First-principles data

According to vdW-DF2, PtCo<sub>6</sub>Rh (P-6m2, No. 187) has an average volume per atom of 13.0 Å3/atom.

According to r²SCAN, MgSn(BO3)2 (R-3) has a F<sub>vib</sub>(50 K) of 103 meV per atom, a F<sub>vib</sub>(100 K) of 103 meV per atom, a F<sub>vib</sub>(200 K) of 98 meV per atom, a F<sub>vib</sub>(298 K) of 87 meV per atom, a F<sub>vib</sub>(600 K) of 26 meV per atom and a F<sub>vib</sub>(1000 K) of -105 meV per atom.

According to PBEsol, Cd2Ni3Si (R-3m) (on the lattice of Mg2Ni3Si) has a minimum optical phonon frequency ω<sub>min</sub> at the Γ point (imaginary modes negative) of 118.7 cm-1.

According to r²SCAN, Pt<sub>3</sub>Pr<sub>2</sub>Si<sub>5</sub> (Ibam, No. 72) has a crystal density of 9.41 g/cc, an E<sub>hull</sub> (compound itself excluded from the hull) of -22 meV per atom and an electronic density of states at the Fermi level N(E<sub>F</sub>) of 0.22 per eV per atom.

According to r²SCAN+rVV10 shifted to the HSE06 gap, Ga<sub>2</sub>ZnTe<sub>2</sub>S<sub>2</sub> (C2, No. 5) has a refractive index extrapolated to infinite wavelength of 2.69, a high-frequency dielectric constant of 7.23, a refractive index n (λ = 589 nm) of 2.97, a birefringence in the long-wavelength limit of 0.112, a refractive-index anisotropy at 589 nm of 0.197 and a direct optical absorption onset E<sub>onset</sub> at 1 μm⁻¹ of 2.44 eV.

According to r²SCAN, Ga<sub>2</sub>In<sub>2</sub>Au<sub>7</sub> (C2/m, No. 12) has a volume-normalised absorption cross-section of a small spherical particle in water over 400–700 nm of 13 μm²/μm³ and a volume-normalised absorption cross-section of a small spherical particle in water over 700–1350 nm of 2.6 μm²/μm³.

According to r²SCAN+SOC, Al<sub>2</sub>BiSbO<sub>8</sub> (Cmmm, No. 65) has a spin splitting ΔE<sub>VB</sub> of 0.00 meV, a VB spin-splitting coefficient α of 0.00 eV Å, a CB spin splitting of 0.00 meV and a CB spin-splitting coefficient α of 0.00 eV Å.

At the r²SCAN+DMFT at 600 K, paramagnetic level, Cu2V6O15 (P-1) shows a band gap of the paramagnetic state from DMFT of 0.0 eV.

According to r²SCAN, Ta3VSe6 (P6322) has a DOS at the Fermi level of 0.14 per eV per atom.

At the r²SCAN+rVV10 level, CuBaSb<sub>3</sub> (Cmcm, No. 63) shows an average QTAIM charge of Ba of 1.31 e, an average QTAIM charge of Cu of -0.10 e and an average QTAIM charge of Sb of -0.40 e.

At the r²SCAN with HSE06 band edges level, ZrN on Cd2SeTe(001) (remark: this method failed a lab check: a barrier's change between two contacts on one III–V crystal; this method failed a lab check: a barrier's change between two nitrides or other such compounds on Si or Ge) shows an E<sub>c</sub> − E<sub>F</sub> at the interface of 0.321 eV and an E<sub>F</sub> − E<sub>v</sub> at the interface of 0.775 eV.

According to r²SCAN, CdCu<sub>2</sub>GeS<sub>4</sub> (I-42m, No. 121) has a F<sub>vib</sub>(50 K) of 36 meV per atom, a F<sub>vib</sub>(100 K) of 32 meV per atom, a F<sub>vib</sub>(200 K) of 14 meV per atom, a F<sub>vib</sub>(298 K) of -14 meV per atom, a F<sub>vib</sub>(600 K) of -143 meV per atom and a F<sub>vib</sub>(1000 K) of -373 meV per atom.

According to HSE06, Al on Sn's site next to N on O's site in rutile SnO2 (P42/mnm) (remark: the host may rearrange around Al_Sn–N_O(0)) has a pair binding energy for neutral defects (> 0 is attractive) of 0.61 eV.

At the r²SCAN level, Ir<sub>6</sub>Ni<sub>5</sub>Cr (C2/m, No. 12) shows a DOS at the Fermi level of 1.02 per eV per atom.

At the rVV10 level, C<sub>10</sub>H<sub>24</sub>Cu<sub>2</sub>N<sub>4</sub>O<sub>8</sub> (P-1, No. 2) (at 2 GPa) (remark: not the ground state; doubtful) shows a minimum optical phonon frequency ω<sub>min</sub> at the Γ point (imaginary modes negative) of 70.76 cm-1.

At the PBEsol+D3(BJ) level, C6H6Se4 (P21) (at 0.5 GPa) shows a computed smallest valence-to-conduction band gap at the same k-point of 0.830 eV.

According to r²SCAN+rVV10 with HSE06 band edges, Pm-3m ScPt(111) on P63/mmc MoS2(0001) (remark: this method failed a lab check: a barrier's change between two metals on one substrate) has an E<sub>c</sub> − E<sub>F</sub> at the interface of 0.463 eV and an E<sub>F</sub> − E<sub>v</sub> at the interface of 0.983 eV.

At the r²SCAN level, InVCo<sub>2</sub> (P4/mmm, No. 123) shows a modulus of the vanadium nuclear quadrupole coupling e²Qq/h of 3.52 MHz, a frequency of the uppermost V NQR line of 0.753 MHz, a principal EFG component V<sub>zz</sub> at the In site of -8.61 ×10²¹ V/m², an electric field gradient asymmetry η at the indium nucleus of 0.00, a modulus of the indium nuclear quadrupole coupling e²Qq/h of 161 MHz and a frequency of the uppermost In NQR line of 26.8 MHz.

At the r²SCAN+SOC level, holes in SnTa2O6 (C2/c) shows a (S²σ/τ)_max at T = 300 K of 7.6 ×10¹⁰ W/(m K² s), a (S²σ/τ)_max at T = 600 K of 15 ×10¹⁰ W/(m K² s) and a (S²σ/τ)_max at T = 900 K of 20 ×10¹⁰ W/(m K² s).

At the r²SCAN level, K<sub>8</sub>Cr<sub>4</sub>UO<sub>24</sub>N<sub>2</sub> (P-1, No. 2) shows an elastic modulus c<sub>44</sub> of 17.6 GPa, an elastic modulus c<sub>55</sub> of 11.5 GPa, an elastic modulus c<sub>66</sub> of 8.9 GPa, an elastic modulus c<sub>14</sub> of -0.7 GPa, an elastic modulus c<sub>15</sub> of -5.6 GPa and an elastic modulus c<sub>16</sub> of -1.4 GPa.

At the r²SCAN level, Mo<sub>3</sub>Sc<sub>2</sub>O<sub>12</sub> (Pbcn, No. 60) shows an effective mass of electrons along the crystallographic b axis of 1.1 m₀, an effective electron mass in the c direction of 1.1 m₀ and a m<sub>e</sub>* along a of 20 m₀.

According to r²SCAN+U, CoBaTeO<sub>6</sub> (C2, No. 5) (at a temperature of 600 K) has a cubic anharmonic force as a percentage of the harmonic force at classical thermal displacements of 21, a four-phonon percentage of the total scattering rate of heat-carrying phonons of 10 and a wave-like tunneling share of κ<sub>L</sub> in percent of 11.

At the r²SCAN+rVV10 shifted to the HSE06 gap level, C<sub>18</sub>H<sub>14</sub>O<sub>4</sub>S<sub>3</sub> (P2<sub>1</sub>, No. 4) shows a direct optical absorption onset E<sub>onset</sub> at 1 μm⁻¹ of 3.48 eV, a computed excess of the optical onset over the energy gap of 0.04 eV, a direct optical absorption onset E<sub>onset</sub> at 10 μm⁻¹ of 3.73 eV, a 589 nm absorption coefficient due to k-conserving transitions of 0.00 per μm and a limiting efficiency of a 0.5-micrometre-thick solar cell based on the direct absorption spectrum of 1.3 %.

According to r²SCAN, the (11-20) surface of Ca3Ir(CN)3 (P63/m) (ending in N (out of CN) over Ca (out of CaC), N, C (out of CaC), Ca, C (out of CN) and CaN, from the bulk band edges) has a valence band maximum below the vacuum level of 3.37 eV.

According to r²SCAN+U, BaCdCoF6 (P-31c) has a magnetisation μ<sub>0M</sub> of 0.23 T.

At the PET-MAD-S 1.6 (machine-learned potential) level, MgSr<sub>3</sub>Se<sub>4</sub> (P4/mmm, No. 123) shows an average volume per atom of 28.5 Å3/atom.

At the r²SCAN level, Pt<sub>4</sub>Y<sub>3</sub>Ge<sub>4</sub> (Immm, No. 71) shows a 4p orbital population per Ge atom (occupied states) of 3.0 and a Ge 4p-band center vs. E<sub>F</sub> (occupied states) of -3.63 eV.

According to r²SCAN, SmAuAl (Pnma) has a worst-axis resistivity scaling figure of merit ρ<sub>0</sub> × λ of 29.5 ×10⁻¹⁶ Ω m².

At the r²SCANh level, MoPO4 (P-1) shows an average volume per atom of 11.1 Å3/atom.

According to r²SCAN+rVV10, ordered Ga<sub>0.25</sub>Al<sub>0.75</sub>Sb (P-43m, No. 215) has an energy above the hull (EAH) of 2 meV per atom, a cohesive energy (E<sub>coh</sub>) of 3.41 eV/atom, a crystal density of 4.56 g/cc and an energy of formation including the spin-orbit interaction of -0.226 eV/atom.

According to r²SCAN, RhGa2 (Cmcm) has a worst-axis resistivity scaling figure of merit ρ<sub>0</sub> × λ of 35.3 ×10⁻¹⁶ Ω m².

According to r²SCAN shifted to the HSE06 gap, LiClO4·H2O (C2/c) has a direct optical absorption onset E<sub>onset</sub> at 1 μm⁻¹ of 8.76 eV, a computed excess of the optical onset over the energy gap of 0.74 eV, a direct optical absorption onset E<sub>onset</sub> at 10 μm⁻¹ of 9.33 eV, a 589 nm absorption coefficient due to k-conserving transitions of 0.00 per μm and a limiting efficiency of a 0.5-micrometre-thick solar cell based on the direct absorption spectrum of 0.0 %.